Simulation summary

* Sc₄Ni₃Ga (space group R3̄m): r2SCAN mean atoms-in-molecules (AIM) charge on Sc 1.48 e, mean atoms-in-molecules (AIM) charge on Ni -1.52 e, mean atoms-in-molecules (AIM) charge on Ga -1.37 e
* DyNiP (space group P6₃/mmc): r2SCAN mean atoms-in-molecules (AIM) charge on Dy 1.68 e, mean atoms-in-molecules (AIM) charge on Ni -0.46 e, mean atoms-in-molecules (AIM) charge on P -1.22 e
* Sr3ZnO (space group Pm-3m): r2SCAN+rVV10 mean atoms-in-molecules (AIM) charge on Sr 1.24 e, mean atoms-in-molecules (AIM) charge on Zn -2.16 e, mean atoms-in-molecules (AIM) charge on O -1.57 e
* C26H36MnN2O14 (space group P-1): r2SCAN+rVV10 mean atoms-in-molecules (AIM) charge on N -1.33 e, mean atoms-in-molecules (AIM) charge on H 0.32 e, mean atoms-in-molecules (AIM) charge on Mn 1.59 e, mean atoms-in-molecules (AIM) charge on C 0.28 e, mean atoms-in-molecules (AIM) charge on O -1.27 e
* SrY₃(BO₃)₄ (space group R32): r2SCAN mean atoms-in-molecules (AIM) charge on Sr 1.69 e, mean atoms-in-molecules (AIM) charge on Y 2.32 e, mean atoms-in-molecules (AIM) charge on B 2.42 e, mean atoms-in-molecules (AIM) charge on O -1.53 e
* Zr₆Pd₅Zn (space group P1̄): r2SCAN mean atoms-in-molecules (AIM) charge on Zr 1.41 e, mean atoms-in-molecules (AIM) charge on Pd -1.53 e, mean atoms-in-molecules (AIM) charge on Zn -0.82 e
* Y₃Ru₂Zn₄ (space group C2/m): r2SCAN mean atoms-in-molecules (AIM) charge on Y 1.61 e, mean atoms-in-molecules (AIM) charge on Ru -1.31 e, mean atoms-in-molecules (AIM) charge on Zn -0.56 e
* La₃Mg₂SbO₉ (space group P2₁/c): r2SCAN mean atoms-in-molecules (AIM) charge on La 2.14 e, mean atoms-in-molecules (AIM) charge on Mg 1.75 e, mean atoms-in-molecules (AIM) charge on Sb 3.03 e, mean atoms-in-molecules (AIM) charge on O -1.44 e